Computed values

Crystal & Space group & Method & Result \\
\hline
Ga5NAs4 & I-4m2 & r²SCAN & unit cell volume (Z = 2) 400.4 Å³ \\
orthorhombic Ba2ZnH6 (barium zinc hydride) & Fmmm, No. 69 & MACE-MPA-0 (machine-learned potential) & volume of the unit cell (36 atoms) 510.9 Å³; volume per atom 14.19 Å³ \\
hexagonal TiCoGe (titanium cobalt germanide) & P-62m, No. 189 & MACE-MPA-0 (machine-learned potential) & volume of the conventional unit cell (Z = 3) 123.9 Å³; volume per atom 13.77 Å³ \\
tetragonal Ir-Ni-Ag compound Ir4Ni3Ag & P-4m2, No. 115 & MACE-MPA-0 (machine-learned potential) & unit-cell volume 108.9 Å³; number of atoms in the cell 8 \\
Nb3MnSe6 & P6322 & PET-OMat-S (machine-learned potential) & unit cell volume 418.8 Å³; number of formula units Z 2; volume per atom 20.94 Å³ \\
orthorhombic ZrTa2MoGe2 (zirconium tantalum molybdenum germanide) & Fmm2, No. 42 & GGA-PBEsol & unit cell volume (Z = 4) 403.4 Å³; volume per atom 16.81 Å³ \\
LaPdPt4 & Cmmm & PET-OMat-S (machine-learned potential) & volume of the unit cell 227.2 Å³; number of atoms in the cell 12 \\
orthorhombic iron(III) antimonate & Pbcn, No. 60 & r2SCAN+U & volume of the conventional unit cell 266.4 Å³; number of formula units Z 4 \\
monoclinic Sc-Ag-In compound ScAgIn & Pm, No. 6 & PET-OMat-S (machine-learned potential) & cell volume 63.80 Å³; number of atoms in the cell 3 \\
rhombohedral Al1 As1 Ga4 P4 & R3m, No. 160 & r²SCAN & unit cell volume (hexagonal axes, 30 atoms) 623.8 Å³; volume per atom 20.79 Å³ \\
rhombohedral Ni4Al3Si (nickel aluminum silicide) & R-3m, No. 166 & r²SCAN & unit cell volume (hexagonal axes, 24 atoms) 276.2 Å³ \\
Pt2In3Ga & P-4m2 & revPBE & cell volume V 133.7 Å³; number of formula units Z 1 \\